AcC6 (space group P6/mmm, No. 191)
functional: PBEsol, harmonic
ratio of upper to lower edge frequency of the lowest phonon band gap (PBEsol, 1 if no gap): 1
ZPE (PBEsol): 139.1 meV atom⁻¹
vibrational entropy at 298 K (PBEsol): 87.5 J/(mol K)

Heusler ZrNi2Ga (space group Fm-3m, No. 225)
functional: DFT-PBEsol
frequency of the lowest Γ-point optical mode (negative values denote imaginary frequencies): 102.2 1/cm
mean linear expansion coefficient α at 300 K: 12.93 ppm/°C
average Grüneisen parameter at 300 K: 2.253
molar heat capacity at constant pressure and 300 K: 99.64 J/(mol K)
third-law entropy at 298.15 K: 145.40 J/(mol K)